First-principles data

formula; space group; theory; remark; result
cadmium oxide (CdO); Fm3̄m, #225; HSE06+D3; -; net magnetic moment 0.00 μB per formula unit
Cu₅Co₂; I4/mmm, #139; r2SCAN+rVV10; another spin order may be lower; total spin moment 3.62 μB/formula unit
Ca2Al7; R-3m; r2SCAN; -; net magnetic moment 0.00 μB/formula unit
Ni3P; Pm-3m; r2SCAN; the magnetic order is undecided; magnetic moment 1.30 μB/formula unit
HgZr₃; Pm3̄n, #223; r2SCAN; -; magnetic moment 0.00 μB per formula unit
chromium(III) oxychloride (CrOCl); Pmmn, #59; LDA (VWN); -; net magnetic moment 3.0 μB per formula unit
Rh₂NiCr; Pmmm, #47; r2SCAN; -; magnetic moment 0.00 μB/formula unit
cobalt pyroarsenate (Co₂As₂O₇); Cm, #8; r2SCAN+U; -; net magnetic moment 0.00 μB per formula unit
Ba2FeVO6; P4/mmm; r2SCAN; another spin order may be lower; total magnetic moment 4.62 μB/formula unit
ScAuO; P1̄, #2; r2SCAN; -; magnetic moment per formula unit 0.00 μB
VRuO₅; C2/c, #15; r2SCAN+U; -; net moment per formula unit 0.00 μB
V₆Cu₇O₁₉; P1̄, #2; r2SCAN+U; -; magnetic moment 0.00 μB/formula unit
AlSc₂; P6₃/mmc, #194; r2SCAN; the magnetic order is undecided; magnetic moment 0.79 μB/formula unit
NiCo₂; P3̄m1, #164; r2SCAN; -; magnetic moment 4.6 μB/formula unit
VMn₂S₄; C2/m, #12; PBEsol; -; magnetic moment 5.1 μB per formula unit
PtMoSi; Pnma, #62; r2SCAN; -; net magnetic moment 0.00 μB per formula unit